Cd2ZnF6 (P-3m1) | DFT-PBEsol | unit cell volume 103.2 Å³ | number of atoms in the cell 9
GdGa3O6 (gadolinium gallium oxide) (Cm, #8) | MACE-MPA-0+D3(BJ) (machine-learned potential) | unit cell volume 246.0 Å³ | number of formula units Z 2
Bi4S4Br2ICl (Fmm2, #42) | r2SCAN+D4+SOC | volume of the unit cell 1533 Å³ | number of formula units Z 4
BeCu2Cl4 (beryllium copper chloride) (I-42m, #121) | DFT-PBEsol | unit cell volume 271.5 Å³ | number of atoms in the cell 14
IrPtGe2 (Pmn21) | DFT-r2SCAN | conventional cell volume 127.4 Å³ | number of formula units Z 2
TiGeI6 (R-3) | rev-vdW-DF2 | unit-cell volume (hexagonal axes) 934.1 Å³ | number of atoms in the cell 24 | volume per atom 38.92 Å³
hcp Lu | DFT-PBEsol | unit-cell volume (2 atoms) 55.05 Å³
Hg5ZnS4TeSe (Pm, #6) | Stillinger-Weber (force field) | unit cell volume (Z = 1) 311.7 Å³
GdHTe (P-6m2, #187) | DFT-r2SCAN | unit-cell volume (Z = 1) 60.42 Å³
Li2Si2O5 (P1, #1) | DFT-PBEsol | conventional cell volume (18 atoms) 220.9 Å³ | volume per atom 12.27 Å³
YbPt3 intermetallic (Pm-3m, #221) | DFT-PBEsol | conventional cell volume 65.88 Å³ | number of formula units Z 1 | volume per atom 16.47 Å³
K2S3 (potassium sulfide) (Cmc21, #36) | DFT-r2SCAN | unit cell volume (20 atoms) 545.0 Å³
WIr2Ni intermetallic (P4/mmm, #123) | PET-OMat-S (machine-learned potential) | unit cell volume (Z = 1) 56.12 Å³
PdTaNbS4Se2 (Cm, #8) | HSE06+D3(BJ) | cell volume (Z = 2) 338.0 Å³
Ba2V2Te2O11 (P21/m, #11) | vdW-DF3-opt2 | volume of the conventional unit cell (Z = 2) 545.0 Å³ | volume per atom 16.03 Å³
Ag2Fe2TeS3 (C2, #5) | DFT-r2SCAN (remark: not the ground state; doubtful) | cell volume 320.2 Å³ | number of atoms in the cell 16 | volume per atom 20.01 Å³
NbVP2 (niobium vanadium phosphide) (Imm2, #44) | PET-MAD-S 1.6 (machine-learned potential) | volume of the unit cell 117.2 Å³ | number of atoms in the cell 8
ordered In0.5Ga1.5O3 (R3, #146) | MACE-MPA-0 (machine-learned potential) | unit cell volume (hexagonal axes, 30 atoms) 322.0 Å³ | volume per atom 10.73 Å³
TaCo intermetallic (P4/nmm, #129) | DFT-PBEsol (remark: doubtful: it relaxed to a cell whose proportions differ from the given one's by over 8%) | unit cell volume 55.49 Å³ | number of formula units Z 2
CsPaAs2 (P63/mmc) | DFT-r2SCAN | cell volume V 266.9 Å³ | number of atoms in the cell 8
Sc4AsPSe2 (P2/m) | SevenNet-0 (machine-learned potential) | unit cell volume (Z = 1) 163.0 Å³
AgBr (C2/m) | DFT-HSE06 | unit cell volume 590.4 Å³ | number of formula units Z 10 | volume per atom 29.52 Å³
Cd2HgZnSe2S2 (Pmm2) | DFT-PBEsol | cell volume V (8 atoms) 199.9 Å³ | volume per atom 24.99 Å³
HgCd3Se2Te2 (R3m, #160) | SOGGA | conventional cell volume (hexagonal axes) 742.4 Å³ | number of formula units Z 3 | volume per atom 30.93 Å³
La2O3 (lanthanum oxide) (R-3, #148) | DFT-r2SCAN | unit cell volume (hexagonal axes, Z = 6) 566.4 Å³ | volume per atom 18.88 Å³
NiRh2O4 (I41/amd) | DFT-r2SCAN | unit cell volume (Z = 4) 306.6 Å³ | volume per atom 10.95 Å³
SnTe (tin telluride) (Pnma, #62) | rev-vdW-DF2 | cell volume 257.1 Å³ | number of atoms in the cell 8 | volume per atom 32.14 Å³
CsAlGe3O8 (P-3m1, #164) | r2SCAN+rVV10 | unit cell volume (Z = 1) 201.5 Å³
LaScAl2O6 (lanthanum scandium aluminum oxide) (P-3m1, #164) | DFT-HSE06 | volume of the unit cell (Z = 1) 118.2 Å³
RbCaCl3 (Pm-3m) | DFT (LDA) | unit cell volume 142.1 Å³ | number of atoms in the cell 5
NaUO4 (sodium uranium oxide) (R-3m, #166) | DFT-PBEsol | unit cell volume (hexagonal axes, 18 atoms) 239.2 Å³
HfTi2Ga2 (P4/mbm) | DFT-r2SCAN | volume of the unit cell 170.8 Å³ | number of atoms in the cell 10